Simulation summary

CaLaPtAu in F-43m by r2SCAN meta-GGA -> interband part of Im ε(ω) at a photon energy of 0.5 eV 83, interband part of Im ε(ω) at a photon energy of 0.75 eV 21, interband part of Im ε(ω) at a photon energy of 1 eV 9.1, interband part of Im ε(ω) at a photon energy of 1.25 eV 6.8, interband part of Im ε(ω) at a photon energy of 1.5 eV 6.4, interband part of Im ε(ω) at a photon energy of 2 eV 11
YRhGa in Pnma by r2SCAN meta-GGA -> interband part of Im ε(ω) at a photon energy of 0.5 eV 55, interband part of Im ε(ω) at a photon energy of 0.75 eV 51, interband part of Im ε(ω) at a photon energy of 1 eV 44, interband part of Im ε(ω) at a photon energy of 1.25 eV 29, interband part of Im ε(ω) at a photon energy of 1.5 eV 21, interband part of Im ε(ω) at a photon energy of 2 eV 17
Ba2CaLa in P4mm by r2SCAN meta-GGA -> interband part of Im ε(ω) at a photon energy of 0.5 eV 70, interband part of Im ε(ω) at a photon energy of 0.75 eV 43, interband part of Im ε(ω) at a photon energy of 1 eV 31, interband part of Im ε(ω) at a photon energy of 1.25 eV 22, interband part of Im ε(ω) at a photon energy of 1.5 eV 17, interband part of Im ε(ω) at a photon energy of 2 eV 11
BaAg2Sb2 in P4/nmm by r2SCAN+rVV10 -> interband part of Im ε(ω) at a photon energy of 0.5 eV 31, interband part of Im ε(ω) at a photon energy of 0.75 eV 18, interband part of Im ε(ω) at a photon energy of 1 eV 8.4, interband part of Im ε(ω) at a photon energy of 1.25 eV 4.9, interband part of Im ε(ω) at a photon energy of 1.5 eV 3.7, interband part of Im ε(ω) at a photon energy of 2 eV 10
ordered ScPt2Ga0.5Al0.5 in Amm2 by r2SCAN meta-GGA -> interband part of Im ε(ω) at a photon energy of 0.5 eV 33, interband part of Im ε(ω) at a photon energy of 0.75 eV 27, interband part of Im ε(ω) at a photon energy of 1 eV 15, interband part of Im ε(ω) at a photon energy of 1.25 eV 18, interband part of Im ε(ω) at a photon energy of 1.5 eV 25, interband part of Im ε(ω) at a photon energy of 2 eV 17
Sc3Ni8Ga in R3m by r2SCAN meta-GGA -> interband part of Im ε(ω) at a photon energy of 0.5 eV 83, interband part of Im ε(ω) at a photon energy of 0.75 eV 45, interband part of Im ε(ω) at a photon energy of 1 eV 44, interband part of Im ε(ω) at a photon energy of 1.25 eV 44, interband part of Im ε(ω) at a photon energy of 1.5 eV 36, interband part of Im ε(ω) at a photon energy of 2 eV 19
Au2PoS in Cm by r2SCAN+rVV10 -> interband part of Im ε(ω) at a photon energy of 3 eV 6.4, interband part of Im ε(ω) at a photon energy of 5 eV 10
ScRhCuZn in F-43m by r2SCAN meta-GGA -> interband part of Im ε(ω) at a photon energy of 0.5 eV 101, interband part of Im ε(ω) at a photon energy of 0.75 eV 57, interband part of Im ε(ω) at a photon energy of 1 eV 14, interband part of Im ε(ω) at a photon energy of 1.25 eV 14, interband part of Im ε(ω) at a photon energy of 1.5 eV 9.2, interband part of Im ε(ω) at a photon energy of 2 eV 9.9
Y2MgZrN in P4/mmm by r2SCAN meta-GGA -> interband part of Im ε(ω) at a photon energy of 3 eV 11, interband part of Im ε(ω) at a photon energy of 5 eV 4.8
Ti6CP2 in P-62m by r2SCAN meta-GGA -> interband part of Im ε(ω) at a photon energy of 3 eV 12, interband part of Im ε(ω) at a photon energy of 5 eV 7.8
ScFe2Ga in Pmma by r2SCAN meta-GGA -> interband part of Im ε(ω) at a photon energy of 0.5 eV 60, interband part of Im ε(ω) at a photon energy of 0.75 eV 46, interband part of Im ε(ω) at a photon energy of 1 eV 37, interband part of Im ε(ω) at a photon energy of 1.25 eV 27, interband part of Im ε(ω) at a photon energy of 1.5 eV 26, interband part of Im ε(ω) at a photon energy of 2 eV 19
Sr2CuAuAl4 in Amm2 by r2SCAN meta-GGA -> interband part of Im ε(ω) at a photon energy of 0.5 eV 47, interband part of Im ε(ω) at a photon energy of 0.75 eV 36, interband part of Im ε(ω) at a photon energy of 1 eV 22, interband part of Im ε(ω) at a photon energy of 1.25 eV 18, interband part of Im ε(ω) at a photon energy of 1.5 eV 16, interband part of Im ε(ω) at a photon energy of 2 eV 16
La2RuRh4B4 in Fmmm by r2SCAN meta-GGA -> interband part of Im ε(ω) at a photon energy of 3 eV 14, interband part of Im ε(ω) at a photon energy of 5 eV 9.0
NiRuZnGe in Pmmm by r2SCAN meta-GGA -> interband part of Im ε(ω) at a photon energy of 0.5 eV 22, interband part of Im ε(ω) at a photon energy of 0.75 eV 19, interband part of Im ε(ω) at a photon energy of 1 eV 23, interband part of Im ε(ω) at a photon energy of 1.25 eV 26, interband part of Im ε(ω) at a photon energy of 1.5 eV 29, interband part of Im ε(ω) at a photon energy of 2 eV 20
Sc4AgAuGa2 in R-3m by r2SCAN meta-GGA -> interband part of Im ε(ω) at a photon energy of 0.5 eV 60, interband part of Im ε(ω) at a photon energy of 0.75 eV 19, interband part of Im ε(ω) at a photon energy of 1 eV 18, interband part of Im ε(ω) at a photon energy of 1.25 eV 17, interband part of Im ε(ω) at a photon energy of 1.5 eV 15, interband part of Im ε(ω) at a photon energy of 2 eV 14
ordered Y3SbTe1.5Se0.5 in C2/m by r2SCAN+rVV10 -> interband part of Im ε(ω) at a photon energy of 3 eV 6.7, interband part of Im ε(ω) at a photon energy of 5 eV 9.4
CsK2Ag2Cl7 in I4/mmm by r2SCAN+rVV10 -> interband part of Im ε(ω) at a photon energy of 0.5 eV 7.7, interband part of Im ε(ω) at a photon energy of 0.75 eV 14, interband part of Im ε(ω) at a photon energy of 1 eV 7.1, interband part of Im ε(ω) at a photon energy of 1.25 eV 3.0, interband part of Im ε(ω) at a photon energy of 1.5 eV 1.2, interband part of Im ε(ω) at a photon energy of 2 eV 0.63
Mg5Pt6Sn in Cmmm by r2SCAN meta-GGA -> interband part of Im ε(ω) at a photon energy of 0.5 eV 51, interband part of Im ε(ω) at a photon energy of 0.75 eV 33, interband part of Im ε(ω) at a photon energy of 1 eV 24, interband part of Im ε(ω) at a photon energy of 1.25 eV 20, interband part of Im ε(ω) at a photon energy of 1.5 eV 16, interband part of Im ε(ω) at a photon energy of 2 eV 13
La6Ge2BiSe3 in C2/m by r2SCAN+rVV10 -> interband part of Im ε(ω) at a photon energy of 3 eV 8.6, interband part of Im ε(ω) at a photon energy of 5 eV 8.2
HfFePtAl in F-43m by r2SCAN meta-GGA -> interband part of Im ε(ω) at a photon energy of 3 eV 13, interband part of Im ε(ω) at a photon energy of 5 eV 12
PdCu3Al4 in P4/mmm by r2SCAN meta-GGA -> interband part of Im ε(ω) at a photon energy of 3 eV 13, interband part of Im ε(ω) at a photon energy of 5 eV 5.5
Ta3W2Ir in P4/mmm by r2SCAN meta-GGA -> interband part of Im ε(ω) at a photon energy of 0.5 eV 56, interband part of Im ε(ω) at a photon energy of 0.75 eV 62, interband part of Im ε(ω) at a photon energy of 1 eV 61, interband part of Im ε(ω) at a photon energy of 1.25 eV 45, interband part of Im ε(ω) at a photon energy of 1.5 eV 39, interband part of Im ε(ω) at a photon energy of 2 eV 29
AuBi2 in P-3m1 by r2SCAN+rVV10 -> interband part of Im ε(ω) at a photon energy of 0.5 eV 61, interband part of Im ε(ω) at a photon energy of 0.75 eV 79, interband part of Im ε(ω) at a photon energy of 1 eV 93, interband part of Im ε(ω) at a photon energy of 1.25 eV 61, interband part of Im ε(ω) at a photon energy of 1.5 eV 32, interband part of Im ε(ω) at a photon energy of 2 eV 21
YCuAs2 in I4/mmm by r2SCAN meta-GGA -> interband part of Im ε(ω) at a photon energy of 0.5 eV 14, interband part of Im ε(ω) at a photon energy of 0.75 eV 18, interband part of Im ε(ω) at a photon energy of 1 eV 13, interband part of Im ε(ω) at a photon energy of 1.25 eV 10, interband part of Im ε(ω) at a photon energy of 1.5 eV 13, interband part of Im ε(ω) at a photon energy of 2 eV 13